First-principles data

Y$_{5}$Pt$_{2}$Ge$_{5}$ in C2/m, no. 12 by DFT (r2SCAN) => absorption of a small sphere in water (400 to 700 nm) 16 μm²/μm³, absorption of a small sphere in water (700 to 1350 nm) 5.3 μm²/μm³
CaPt$_{3}$Al$_{6}$ in P2$_{1}$/m, no. 11 by DFT (r2SCAN) => absorption of a small sphere in water (400 to 700 nm) 21 μm²/μm³, absorption of a small sphere in water (700 to 1350 nm) 6.4 μm²/μm³
BaMg$_{11}$Pd in C2/m, no. 12 by DFT (r2SCAN) => absorption of a small sphere in water (400 to 700 nm) 15 μm²/μm³, absorption of a small sphere in water (700 to 1350 nm) 3.0 μm²/μm³
SrSb$_{2}$ in Cmm2, no. 35 by r2SCAN+rVV10 => absorption of a small sphere in water (400 to 700 nm) 14 μm²/μm³, absorption of a small sphere in water (700 to 1350 nm) 4.5 μm²/μm³
TaCuZn in I4mm, no. 107 by DFT (r2SCAN) => absorption of a small sphere in water (400 to 700 nm) 17 μm²/μm³, absorption of a small sphere in water (700 to 1350 nm) 6.3 μm²/μm³
La$_{12}$Ni$_{6}$Zn in Im$\bar{3}$, no. 204 by DFT (r2SCAN) => absorption of a small sphere in water (400 to 700 nm) 19 μm²/μm³, absorption of a small sphere in water (700 to 1350 nm) 4.3 μm²/μm³
MnB$_{4}$ in Immm, no. 71 by DFT (r2SCAN) => absorption of a small sphere in water (400 to 700 nm) 6.5 μm²/μm³, absorption of a small sphere in water (700 to 1350 nm) 4.0 μm²/μm³
YPd$_{4}$AuAl$_{2}$ in I4/mmm, no. 139 by DFT (r2SCAN) => absorption of a small sphere in water (400 to 700 nm) 15 μm²/μm³, absorption of a small sphere in water (700 to 1350 nm) 5.9 μm²/μm³
Ca$_{2}$Au$_{3}$Zn$_{4}$In in P$\bar{4}$m2, no. 115 by DFT (r2SCAN) => absorption of a small sphere in water (400 to 700 nm) 25 μm²/μm³, absorption of a small sphere in water (700 to 1350 nm) 3.4 μm²/μm³
Ta$_{2}$MnRu in P4/mmm, no. 123 by DFT (r2SCAN) => absorption of a small sphere in water (400 to 700 nm) 7.6 μm²/μm³, absorption of a small sphere in water (700 to 1350 nm) 5.0 μm²/μm³
LaCuAgSn$_{2}$ in I$\bar{4}$m2, no. 119 by DFT (r2SCAN) => absorption of a small sphere in water (400 to 700 nm) 16 μm²/μm³, absorption of a small sphere in water (700 to 1350 nm) 6.5 μm²/μm³
BaPb3 in R-3m by DFT (r2SCAN) => absorption of a small sphere in water (400 to 700 nm) 16 μm²/μm³, absorption of a small sphere in water (700 to 1350 nm) 3.8 μm²/μm³